First-principles data

amorphous Zr53Ba47 oxynitride with 30% N / r2SCAN+rVV10 (remark: a learned potential made the glass) / high-frequency relative permittivity (ε_∞) 4.62 / static permittivity ε_s 20.3
amorphous Al45Sr27Si23Ba5 oxynitride with 32% N / r2SCAN+rVV10 (remark: a learned potential made the glass) / high-frequency relative permittivity (ε_∞) 3.22 / static permittivity ε_s 10.7
amorphous Si71B29 oxide / r2SCAN+rVV10 (remark: a learned potential made the glass; the cells have voids) / high-frequency relative permittivity (ε_∞) 2.13 / static permittivity ε_s 3.68
a-IGTO (Sn:In:Ga = 38:36:26) / r2SCAN+rVV10 (remark: a learned potential made the glass) / high-frequency relative permittivity (ε_∞) 4.19 / static permittivity ε_s 14.8
amorphous aluminum titanium hafnium oxide (Al0.65Ti0.19Hf0.16O1.675) / r2SCAN+rVV10 (remark: a learned potential made the glass) / high-frequency relative permittivity (ε_∞) 3.65 / static permittivity ε_s 13.4
amorphous Si62B27Ba11 oxynitride with 19% N / r2SCAN+rVV10 (remark: a learned potential made the glass) / high-frequency relative permittivity (ε_∞) 2.53 / static permittivity ε_s 5.87
amorphous sodium silicon aluminum oxide (Na0.34Si0.34Al0.32O1.33) / r2SCAN+rVV10 (remark: a learned potential made the glass) / high-frequency relative permittivity (ε_∞) 2.32 / static permittivity ε_s 6.46
amorphous Si47B25Zn16La12 oxide / r2SCAN+rVV10 (remark: a learned potential made the glass) / high-frequency relative permittivity (ε_∞) 2.59 / static permittivity ε_s 6.97
a-Al-Y-O (cation ratio Al:Y = 75:25) / r2SCAN+rVV10 (remark: a learned potential made the glass) / high-frequency relative permittivity (ε_∞) 3.14 / static permittivity ε_s 11.7
amorphous Ge19Sn5Se76 / r2SCAN+rVV10 (remark: a learned potential made the glass) / high-frequency relative permittivity (ε_∞) 6.29 / static permittivity ε_s 8.36
a-Se-Ge-Te-Sb (24 at.% Ge, 21 at.% Te and 15 at.% Sb, balance Se) / r2SCAN+rVV10 (remark: a learned potential made the glass) / high-frequency relative permittivity (ε_∞) 11.0 / static permittivity ε_s 21.0
amorphous niobium tantalum titanium oxide (Nb0.4Ta0.3Ti0.3O2.35) / r2SCAN+rVV10 (remark: a learned potential made the glass) / high-frequency relative permittivity (ε_∞) 4.87 / static permittivity ε_s 25.3